Crystal  Space group  Functional  Remark  Result
Sn7Zn2Ca3  P2/m  r²SCAN  -  R(450 nm) 60 %; R(550 nm) 60 %; R(633 nm) 67 %; R(650 nm) 67 %
Al12Ga3Zn  P4/mmm  r²SCAN  -  σ_abs/V for a small spherical nanoparticle in water at λ = 400–700 nm 2.4 μm²/μm³; σ_abs/V for a small spherical nanoparticle in water at λ = 700–1350 nm 1.0 μm²/μm³
Ga3Sc6CdMg2  Cmmm  HSE  -  E_f -0.4 eV/atom
IrRbCs2Cl6  Fm-3m  r2SCAN+rVV10  -  CBM effective mass 0.98 m_e
Cu2Cd3Cl8  C2/m  r2SCAN+rVV10 shifted to the HSE06 gap  -  long-wavelength limit of the optical refractive index n_∞ 1.89; high-frequency dielectric constant 3.59; 589 nm refractive index 1.94; long-wavelength Δn 0.047; birefringence at a wavelength of 589 nm 0.051; reciprocal dispersive power 28
Zn5Mg4  I4/mmm  r²SCAN  -  E_f 0.0 eV/atom
MgSb3  Pmm2  r2SCAN+rVV10  -  density of electronic states at ε_F 0.30 per eV per atom
AlIr2La2  C2/c  r²SCAN  -  La 5d PDOS per atom integrated over occupied states 2.1; band center ε_5d − E_F of occupied La states -2.65 eV; La 4f PDOS per atom integrated over occupied states 0.2; band center ε_4f − E_F of occupied La states -2.05 eV; Ir 5d PDOS per atom integrated over occupied states 8.1; band center ε_5d − E_F of occupied Ir states -2.63 eV
α-Ga(111)/cubic InAs(110) junction  -  r2SCAN+rVV10  this method failed a lab check: work of separation  work of separation 1.13 J/m^2
LaK2RbBr6  R3  GGA-PBEsol  -  Voigt–Reuss–Hill shear modulus 3.65 GPa; Hill-averaged Young's modulus 9.96 GPa; stiffness matrix element C11 19.27 GPa; stiffness matrix element C12 12.90 GPa; stiffness matrix element C13 9.42 GPa
K2SmHoTe4  P2/m  r2SCAN+rVV10  4f levels left out  convex hull distance ΔE_hull 2 meV per atom; crystallographic density D_x 5.32 g/cm^3; spin-orbit-corrected formation energy per atom -1.644 eV/atom
Au4Pd2Y  I4/mmm  r²SCAN  -  R(450 nm) 53 %; R(550 nm) 52 %; R(633 nm) 59 %; R(650 nm) 61 %